- α-Al₂O₃, (Cuᵢ–Mg_Al) defect complex: HSE06 (remark: Mg_Al–Cu_i can rearrange into a lower defect) pair binding energy (energy cost of separating the pair) for Mg_Al⁻¹ + Cuᵢ⁺² ⇌ (Mg_Al-Cuᵢ)⁺¹ 1.14 eV, pair binding energy (energy cost of separating the pair) for Mg_Al⁻¹ + Cuᵢ⁺¹ ⇌ (Mg_Al-Cuᵢ)⁰ 0.66 eV